When Ba2Au2STeF2 (P4mm) is calculated with HSE06, the calculated band gap is 1.44 eV.
When As on Si's site next to In on Si's site in diamond cubic Si (Fd-3m) is calculated with r2SCAN, the E(d = 3.85 Å) − E(nearest pair) for q = 0 (lowest found) is 0.50 eV, the E(d = 4.52 Å) − E(nearest pair) for q = 0 (lowest found) is 0.55 eV and the E(d = 5.45 Å) − E(nearest pair) for q = 0 (lowest found) is 0.58 eV.
When Sr5Si3 on Si(110), with segregated N is calculated with r2SCAN with HSE06 band edges (remark: this method failed its lab check), the n-type SBH is 0.38 eV and the p-type SBH is 0.74 eV.
When LiMg6ScO8 (Fm-3m) is calculated with r2SCAN+rVV10, the shear modulus μ is 120 GPa and the E is 287 GPa.
We ran r2SCAN on In7Si (P21/m) and found that its total magnetic moment per atom is 0.00 μ_B/atom.
We ran PBEsol+DMFT on Mo replacing Ga in beta-gallium monoselenide (1 in 16) and found that its maximum long-time d-shell magnetic moment in the paramagnetic phase is 2.054 μ_B and its largest instantaneous d-shell magnetic moment is 2.576 μ_B.
We ran r2SCAN on KCuMnS3 (P21/m) and found that its n(K 3p) per atom summed over filled states is 6.0, its K 3p-band center vs. EF (occupied states) is -14.32 eV, its n(Cu 3d) per atom summed over filled states is 9.6, its Cu 3d-band center vs. EF (occupied states) is -2.67 eV, its n(Mn 3d) per atom summed over filled states is 5.3 and its Mn 3d-band center vs. EF (occupied states) is -3.88 eV.
When Ca8RhSn2 (C2/m) is calculated with r2SCAN, the shear modulus μ is 18.5 GPa, the E is 46.2 GPa, the Poisson's ratio ν is 0.25, the density is 3.25 g cm⁻³, the bulk modulus is 30.1 GPa and the universal anisotropy index A^U is 0.90.
We ran r2SCAN on Sc2Cu4Zn3 (C2/m) and found that its principal EFG component Vzz at the Sc site is 0.72 ×10²¹ V/m², its ηQ(Sc) is 0.29, its Sc quadrupolar coupling magnitude is 3.80 MHz and its max. NQR freq. (Sc) is 0.808 MHz.
When ZnGaSn2 (P4/mmm) is calculated with r2SCAN, the real part of the dielectric constant at a wavelength of 633 nm is -48 and the imaginary dielectric function ε2(633 nm) is 20.
We ran r2SCAN on FeSeS (P213) and found that its C11 is 351 GPa, its C12 is 31.6 GPa and its C44 is 104 GPa.
When Heusler GdAg2In is calculated with r2SCAN, the reflectance at a wavelength of 450 nm is 43 %, the reflectance at a wavelength of 550 nm is 46 %, the reflectance at a wavelength of 633 nm is 52 % and the reflectance at a wavelength of 650 nm is 57 %.
We ran r2SCAN+rVV10 on Mg3NiO4 (Cmmm) and found that its ΔEf is -2.58 eV per atom.
We ran r2SCAN+rVV10 on PtVTe4 (P2/m) and found that its Pt-5d N(EF) per eV per Pt atom is 0.13, its V-3d N(EF) per eV per V atom is 0.58, its Te-5s N(EF) per eV per Te atom is 0.010 and its Te-5p N(EF) per eV per Te atom is 0.38.
When CuOsF7 (Imma) is calculated with r2SCAN, the ΔE to next VB (same spin) is 0.00 eV.
When UTcC2 (Pnma) is calculated with r2SCAN, the bulk modulus is 258 GPa.